Computed values

DFT (LDA) run on In₃AlSb₄ [Amm2] finished: unit cell volume = 516.7 Å³, number of atoms in the cell = 16, volume per atom = 32.29 Å³
DFT (LDA) run on AgHg₂InS₄ [I4̄2m] finished: unit cell volume (16 atoms) = 383.6 Å³